Calculated properties

HSE06 hybrid DFT predicts that Ca7PbO4Po4 (I-42m) has a volume of 24.6 Å³ per atom. r2SCAN meta-GGA gives a disordered solid solution of AgIn0.633Al0.367O2 (R-3m, rhombohedral) a volume of 13.3 Å³ per atom. r2SCAN meta-GGA gives triclinic NaAgHgGeSSe3 (P1, triclinic) (biaxial ε∥ = +1%, (010) plane) a volume of 26.7 Å³ per atom. r2SCAN meta-GGA gives orthorhombic CaCuN (Cmcm, orthorhombic) a volume of 17.0 Å³ per atom. DFT (PBEsol) gives rhombohedral InAlS3 (R3c, rhombohedral) (biaxial ε∥ = -1%, (0001) plane) a volume of 19.0 Å³ per atom. DFT (PBEsol) predicts that tetragonal K2Li2SeTe (P4mm, tetragonal) (-1.2% strain applied along the [110] axis) has a volume of 26.3 Å³ per atom. r²SCAN+rVV10 gives Cs3Ho2ScTe6 (C2/m) a volume of 37.4 Å³ per atom. r2SCAN meta-GGA gives orthorhombic Yb3Ir3Ga8 (Immm, orthorhombic) a volume of 17.8 Å³ per atom. r2SCAN meta-GGA gives cubic perovskite CsMgF3 (P4/mbm starting geometry) a volume of 14.8 Å³ per atom. DFT-LDA gives tetragonal WOBr4 (I4, tetragonal) (remark: doubtful) a volume of 23.6 Å³ per atom. DFT (PBEsol) gives Ag2ZnGeSe2Te2 (C2) a volume of 26.8 Å³ per atom. r2SCAN meta-GGA gives a disordered solid solution of BaZr0.476Sn0.524O3 (Pm-3m, cubic) a volume of 14.5 Å³ per atom.